DFT results

| Crystal | Method | Remark | Vibrational contribution to the entropy at 300 K [k_B per atom] | Zero-point vibrational energy [meV atom⁻¹] |
|---|---|---|---|---|
| amorphous Te0.61Si0.22In0.17 | r2SCAN+rVV10 | a learned potential made the glass | 5.26 | 26.7 |
| amorphous Al0.77Zr0.23Ox | r2SCAN+rVV10 | a learned potential made the glass | 1.73 | 85.3 |